Calculated properties

r²SCAN gives tetragonal Sr$_{2}$Pt$_{7}$AlAs$_{3}$ (space group I$\bar{4}$m2, tetragonal) an average net Bader charge per Sr atom of 1.43 e, an average net Bader charge per Pt atom of -0.67 e, an average net Bader charge per Al atom of 2.09 e and an average net Bader charge per As atom of -0.09 e.
r²SCAN gives Y6SnP2S3 (space group C2/m) an EFG V$_{zz}$ (Sn) of 6.85 ×10²¹ V/m², an asymmetry parameter η of the Sn EFG tensor of 0.25, an EFG V$_{zz}$ (P) of 0.83 ×10²¹ V/m² and an asymmetry parameter η of the P EFG tensor of 0.24.
r2SCAN+rVV10 predicts that hexagonal RbCuTe (space group P$\bar{6}$m2, hexagonal) has a Te 5p electron count per atom (filled states) of 5.0 and a mean energy of the filled tellurium 5p states measured from the valence band edge of -3.06 eV.
r2SCAN+rVV10 with HSE06 band edges gives N on O's site in V2O5 (space group Pnma) (site 4c at 0.07 0.25 0.54) (remark: further charges may be stable) a zero-phonon line for hole capture in charge state -1 of 2.15 eV, an E$_{rel}$ (h⁺ capture at q = -1) of 0.78 eV, a mean energy of the phonons coupled to hole capture by a centre of charge -1 of 64 meV, a S (Huang–Rhys, lower bound) for h⁺ capture at q = -1 of 12.3, a classical barrier for nonradiative hole capture in charge state -1 of 0.60 eV and a vertical emission energy for radiative hole capture by the -1 state of 1.37 eV.
r²SCAN gives orthorhombic Co$_{6}$Pd$_{2}$FeNi (space group Amm2, orthorhombic) a N(E) within ~0.2 eV of E$_{F}$ of 0.774 states/eV per atom, a spin polarization near the Fermi level of -63.25 % and a maximum site-projected spin moment of 3.123 μB.
r²SCAN gives the yttrium 3d core state in monoclinic LaY$_{7}$O$_{12}$ (space group C2/c, monoclinic) (reference: yttrium, in space group 194) a core-level binding energy referenced to the VBM of 154.64 eV, a shift in binding energy of -1.16 eV, a core-level shift excluding final-state screening of -3.59 eV and a final-state part of the XPS binding energy shift of 2.43 eV.
PBEsol + SOC gives AuSb2 (space group Pa-3) a SC transition temperature (mu star = 0.10) of 0.59 K and a SC transition temperature (mu star = 0.16) of 0.13 K.
r²SCAN gives ScGaAl2N4 (space group P3m1) (-1% uniaxial strain along [0001]) a calculated electronic band gap of 3.39 eV.